Cs2CdI2Cl2 (space group I4/mmm, #139) / r²SCAN+rVV10 / volume: 38 Å³/atom
SnGe4Te5 (space group I4/m, #87) / r²SCAN+rVV10 / net moment: 0.0 μB/atom
Ta2CoNiSi2 (space group R3m, #160), neutral V_Co center, 24-atom simulation cell / GGA-PBEsol / density of states within about 0.4 eV of the Fermi level: 0.296 states/eV per atom
rhombohedral lithium niobate (space group R3c, #161) / at 0 K, r²SCAN+rVV10 / largest clamped Pockels coefficient r: 26.48 pm/V / clamped n³r in the best direction: 282.3 pm/V / largest clamped n³r over the permittivity along the field: 11.07 pm/V
LiSbS2 (space group P4/mmm, #123) / HSE / net moment: 0.0 μB/atom
Na2NiO2 (space group Cmc21, #36) / r²SCAN+rVV10 / density: 3.95 g/cm³ / energy above competing phases: -60 meV/atom / cohesive energy: 3.98 eV/atom
Be3ZnPo4 (space group R3m, #160) / r²SCAN, of the electrons alone / refractive index: 3.001 / birefringence: 0.005
ScCo5 (space group P6/mmm, #191) / r²SCAN / largest atomic moment: 1.88 μB / magnetisation: 1.18 T / size of the spin polarisation at Fermi level: 71 % / lead of parallel spins over the best other order: 101 meV per magnetic atom
CeRuRh (space group Imma, #74) / linear response in PBEsol / electron-phonon coupling λ: 0.54
NbPtB (space group Cmcm) / r²SCAN / bulk modulus: 273 GPa
Cu2HgO4 (space group I41/a, #88) / r²SCAN / volume: 11 Å³/atom
Ta2CCl2 (space group R-3m, #166) / r²SCAN+rVV10 / density: 9.45 g/cm³ / cohesive energy: 6.47 eV/atom / states at Fermi level: 0.259 per eV per atom
Cs4CoO4 (space group I-4) / GGA-PBE / density: 4.50 g/cm³ / cohesive energy: 3.44 eV/atom
PtO2 (space group P-3m1) / PET-MAD, harmonic (on a structure that the potential relaxed and DFT didn't) / lowest optical phonon at Γ (negative if imaginary) by a learned potential: 491 cm⁻¹ / highest phonon at Γ without the LO shift by a learned potential: 558 cm⁻¹ / lowest phonon among the waves that double the cell (negative if imaginary) by a learned potential: 20 cm⁻¹ / most imaginary phonon (negative, or 0 if there is none) by a learned potential: 0 cm⁻¹ / top of the phonon spectrum by a learned potential: 613 cm⁻¹ / mean phonon frequency by a learned potential: 409 cm⁻¹; vs measured: PtO2 (α, P-3m1): highest zone-centre phonon = 560 cm⁻¹ (Eg, highest of Raman-active modes only, Raman scattering)
I2O5 (iodine pentoxide) (space group P-1, #2) / r²SCAN+D3 / volume: 16 Å³/atom
AlIn3N4 (space group P-43m) / MS2 / mean electron mass: 0.07 m_e
B2 cobalt aluminide (space group Pm-3m, #221), +0.75% uniaxial deformation along [110] / GGA-PBEsol / density: 6.318 g/cm³ / mean distance to the nearest neighbour: 2.441 Å / shortest distance from Co to its first shell of neighbours: 2.441 Å / longest distance from Co to its first shell of neighbours: 2.454 Å / mean transverse strain: -0.160 %; vs measured: unstrained CoAl (Pm-3m): density = 6.04 g/cm³ (given as specific gravity)
Ba4NTe2Cl (space group P4mm, #99) / r²SCAN+rVV10 / energy of formation: -1.8 eV/atom
KVMoO6 (space group Cm, #8) / at 0 K, r²SCAN / largest clamped Pockels coefficient r: 2.62 pm/V / largest clamped n³r over the permittivity along the field: 3.04 pm/V / clamped n³r in the best direction: 20.9 pm/V
CeCl2F6 (space group C2/m, #12) / HSE / theoretical band gap: 2.2 eV
ScMnSi (space group P-62m, #189) / r²SCAN / volume: 16 Å³/atom
WMoTe4 (space group Pm, #6), biaxially strained by +1% in the (001) plane / DFT-LDA / theoretical band gap: 0.0 eV
Mg5PdAl3 (space group P-62m, #189) / r²SCAN / density: 2.99 g/cm³ / energy above competing phases: 141 meV/atom / cohesive energy: 2.73 eV/atom / states at Fermi level: 0.40 per eV per atom
Ba2ZrTiS6 (space group I4/m, #87) / derived from perturbation theory for the dielectric response (r²SCAN) / largest principal refractive index: 3.40 / largest principal Born charge of Zr: 8.59 e